{"formula": "Ba2Y(CO3)2F3", "sg": "Pbcn", "case": "neutral Y vacancy, Y-rich", "xc": "r²SCAN", "defect formation enthalpy ΔHf [eV]": 14.96}